lithium stannate (Cmmm) by DFT-PBEsol → cell volume (Z = 2) 124.9 Å³, volume per atom 10.40 Å³
ZrPd3 (Pm-3m) by DFT (r2SCAN) → unit cell volume 63.92 Å³, number of atoms in the cell 4
Ge$_3$Nb$_4$ (P6$_3$/mcm) by DFT (r2SCAN) → unit cell volume 1163 Å³, number of atoms in the cell 70
C$_6$Ta$_2$Ti$_3$V$_4$ (C2/m) by DFT (r2SCAN) → volume of the conventional unit cell (Z = 2) 336.3 Å³
NiRhSi$_4$ (R-3m) by DFT (r2SCAN) → unit cell volume (hexagonal axes, Z = 3) 251.5 Å³
AsIn$_4$P$_2$Sb (Amm2) by DFT-PBE → conventional cell volume 473.8 Å³, number of formula units Z 2
Nb$_6$O$_{16}$Pb (Amm2) by DFT (r2SCAN) → unit cell volume (Z = 2) 598.0 Å³, volume per atom 13.00 Å³
Au2AgAl (P4/mmm) by DFT (r2SCAN) → unit cell volume (4 atoms) 66.72 Å³, volume per atom 16.68 Å³
N$_3$Nb$_2$Ti (Immm) by DFT (r2SCAN) → unit cell volume (12 atoms) 123.9 Å³
LaRuSi (P4/nmm) by DFT (r2SCAN) → unit-cell volume 129.7 Å³, number of atoms in the cell 6
Sc2InGaN4 (Cm) by PET-OMat-S (machine-learned potential) → unit cell volume 185.4 Å³, number of formula units Z 2
w-indium(III) nitride by B3LYP → cell volume (Z = 2) 63.96 Å³